- Mg3IrO6 (R-3), (11-20) surface, ending in O over 2 Mg and, on the other side, ending in O over Mg: r2SCAN average surface formation energy 1.23 J m-2, energy of filled surface states above the top of the valence band 0.55 eV, isotropic part of the mean tensile surface stress 0.4 N/m
- W3MoTe2Se4S2 (P3m1), (0001) surface, ending in S over W, S, Se and Mo and, on the other side, ending in Se over W, Se and Te: r²SCAN+rVV10 average surface formation energy 0.19 J m-2, cleavage energy 23.8 meV/Å², isotropic part of the mean tensile surface stress 0.0 N/m